Compound & Space group & Case & Theory & Remark & Result \\
\hline
amorphous zirconium-aluminum-oxygen (18.2 at.% Zr, 18.2 at.% Al and 63.6 at.% O) & - & interstitial B atom (B$_{i}$), ⟨…⟩ over sites & hybrid DFT (HSE06) & this method missed its lab check; a learned potential made the glass; only 2 of 6 sites gave a value & vertical level above valence band (charge +2 to +1) 4.94 eV; vertical level below conduction band (charge +2 to +1) 0.42 eV \\
LaPt$_{2}$Zn$_{9}$ & I4$_{1}$/amd & - & DFT (r2SCAN) & - & width of hyperbolic range 0.00 eV; mean interband ε2 from 800 to 2500 nm 54 \\